Y2Zr3Si3 (Cmcm), interstitial He / r2SCAN / He binding energy (one added atom): -1.53 eV / relaxation volume of one He interstitial: 5.9 Å3 / change in total magnetic moment of the cell on adding one He atom: 0.00 μ_B